First-principles data

Compound	Symmetry	Functional	Result
FeRhTeO₆	No. 102	r²SCAN+U	volume of the unit cell (Z = 2) 195.7 Å³
SmInS3	P21/m	HSE06+D3	volume of the unit cell 429.6 Å³; number of formula units Z 4
In4SeS5	Cm	HSE06+D3(BJ)	volume of the unit cell 446.7 Å³; number of formula units Z 2; volume per atom 22.33 Å³
TiNbBi	No. 129	r²SCAN	volume of the unit cell 118.4 Å³; number of formula units Z 2; volume per atom 19.73 Å³
CsLuCdBr₆	No. 149	r²SCAN	volume of the unit cell (Z = 1) 363.5 Å³
VO₂	No. 74	r²SCAN+U	volume of the unit cell 132.0 Å³; number of formula units Z 4
HfTiC	No. 129	r²SCAN	volume of the unit cell (Z = 2) 77.49 Å³
Mn2Fe5Pd	P4mm	PBEsol	volume of the unit cell 92.01 Å³; number of atoms in the cell 8
InAl₃N₃P	No. 8	r²SCAN	volume of the unit cell (16 atoms) 242.8 Å³
Ir₃Rh₂	No. 139	PBEsol	volume of the unit cell (Z = 2) 138.3 Å³; volume per atom 13.83 Å³
Al4P3As	P-4m2	OFR2	volume of the unit cell 167.5 Å³; number of formula units Z 1
KLaO₂	No. 166	LDA	volume of the unit cell (hexagonal axes) 210.6 Å³; number of formula units Z 3